UPt2B in P6222 was studied in r²SCAN (remark: the crystal is unstable), where its −ΔE_rxn with H2O(s) equals 2.15 eV per molecule.
FeUSi in Pnma was studied in r²SCAN, where its −ΔE_rxn with H2O(s) equals 3.57 eV per molecule.